DFT results

Task: estimate the r²SCANh result for SrLiSb (Pnma).
Answer: cell volume 329.5 Å³ and number of atoms in the cell 12

Task: estimate the DFT-PBEsol result for zinc-blende GeC (F-43m).
Answer: cell volume 95.14 Å³ and number of atoms in the cell 8

Task: estimate the MACE-MPA-0 (machine-learned potential) result for Ge2HfTiO6 (I4mm).
Answer: cell volume 271.5 Å³ and number of formula units Z 2

Task: estimate the r²SCAN+rVV10 result for Bi3O4 (P-1).
Answer: cell volume (Z = 10) 1233 Å³ and volume per atom 17.61 Å³

Q: What does DFT-r2SCAN give for NbMoSi2 (R-3m)?
A: The cell volume (hexagonal axes) is 194.4 Å³ and the number of atoms in the cell is 12.

Task: estimate the DFT-r2SCAN result for Co6PdPt (Pmma).
Answer: cell volume 191.2 Å³ and number of atoms in the cell 16

Q: What does DFT-r2SCAN give for AlTl2F5 (P4/mmm)?
A: The cell volume (Z = 1) is 145.4 Å³.

Q: What does HISS give for Sn3Ge (C2/m)?
A: The cell volume (16 atoms) is 500.6 Å³.

Q: What does DFT-r2SCAN give for InZnAu2 (Pmmn)?
A: The cell volume (8 atoms) is 158.6 Å³.

Q: What does DFT-r2SCAN give for Zn2Gd (Fd-3m)?
A: The cell volume (Z = 8) is 458.4 Å³.

Q: What does DFT-r2SCAN give for PaSbAs (P4/nmm)?
A: The cell volume is 149.3 Å³, the number of atoms in the cell is 6 and the volume per atom is 24.88 Å³.

Task: estimate the DFT-PBEsol result for Sb4AsPS4 (Cm).
Answer: cell volume 455.1 Å³ and number of atoms in the cell 20

Task: estimate the DFT-r2SCAN result for Cu3AgSe2 (C2/m).
Answer: cell volume 414.7 Å³ and number of atoms in the cell 24

Q: What does PET-OMat-S (machine-learned potential) give for AlCuLaSi2 (I-4m2)?
A: The cell volume (Z = 2) is 181.9 Å³.

Q: What does DFT-PBEsol give for TiSi2O6 (C222)?
A: The cell volume (Z = 2) is 282.4 Å³.

Task: estimate the DFT-HSE06 result for Al2B4As3PSb2 (Cm).
Answer: cell volume (Z = 2) 425.7 Å³ and volume per atom 17.74 Å³

Q: What does r²SCAN+rVV10 give for MoTaRhO7 (P21/c)?
A: The cell volume is 452.0 Å³ and the number of atoms in the cell is 40.

Task: estimate the DFT-r2SCAN result for VNbC (P3m1).
Answer: cell volume 37.50 Å³ and number of formula units Z 1

Q: What does DFT-PBEsol give for CoVO4 (P2/c)?
A: The cell volume (Z = 2) is 106.3 Å³.

Task: estimate the PBEsol+SOC result for Ga2PdRu (Fm-3m).
Answer: cell volume (16 atoms) 220.3 Å³

Task: estimate the optB88-vdW result for Mg3Ir2Rh (P4/mmm).
Answer: cell volume 91.23 Å³, number of atoms in the cell 6 and volume per atom 15.20 Å³

Task: estimate the DFT-r2SCAN result for Bi2SeS (R3m).
Answer: cell volume (hexagonal axes) 316.0 Å³ and number of formula units Z 3

Task: estimate the DFT-HSE06 result for Ca2Te7O16 (C2).
Answer: cell volume (50 atoms) 889.0 Å³

Q: What does r²SCAN+rVV10 give for diamminenickel(II) iodide (Imm2)?
A: The cell volume (22 atoms) is 339.7 Å³.